According to DFT-r2SCAN, LaGdAl2O6 (R32) (remark: the magnetic order is undecided) has a net magnetic moment of 7.0 μB per formula unit.

According to DFT-r2SCAN, cubic CeP2O7 has a net magnetic moment of 0.00 μB per formula unit.

At the DFT-r2SCAN level, Co3NiO8 (R-3m) (remark: other calculations of this phase find no net moment) shows a net magnetic moment of 3.00 μB per formula unit.

According to r²SCAN+rVV10, K35F39 (P2/m) has a net magnetic moment of 0.00 μB per formula unit.